{"compound": "Si: silicon with 1 N and 2 Si added, structure ad9473", "method": "r²SCAN", "net change in energy since the start [eV]": -0.67}